First-principles data

We ran HSE06 on ordered Mg0.4Cd0.2Hg0.4Te [F222] and found that its theoretical bandgap is 1.26 eV. When Se3 V2 [P21/m] is calculated with r2SCAN, the theoretical bandgap is 0.00 eV. We ran HSE06 on the (100) surface of Ru1 Y1 Zn2 [I4/mmm] (4.0 Å thin film) and found that its theoretical bandgap is 0.00 eV. We ran HSE06 on Al1 Ge2 O6 Ta1 [Pmm2] and found that its theoretical bandgap is 2.88 eV. When BaSr2O [Fd-3m] is calculated with HSE06, the theoretical bandgap is 0.00 eV. We ran r2SCAN on Pd1 Pt2 Ta1 [Pmmn] and found that its theoretical bandgap is 0.00 eV. We ran r2SCAN on K2 Mg1 Se4 Sn1 [I-4] and found that its theoretical bandgap is 2.39 eV.